DFT results

We ran PET-OMAD-S (machine-learned potential) on ordered CuAl0.5In0.5Se2 (I-4, no. 82) and found that its directionally averaged linear coefficient of thermal expansion (CTE) at 300 K is 6.596 10⁻⁶/K, its Gruneisen gamma at 300 K is 0.744, its C_P(T = 300 K) is 94.36 J/(mol K) and its standard entropy at 298.15 K is 149.64 J/(mol K).
When B2 ScIr (Pm-3m) is calculated with PET-OMAD-S (machine-learned potential), the directionally averaged linear coefficient of thermal expansion (CTE) at 300 K is 8.532 10⁻⁶/K, the Gruneisen gamma at 300 K is 1.769, the C_P(T = 300 K) is 47.08 J/(mol K) and the standard entropy at 298.15 K is 63.72 J/(mol K).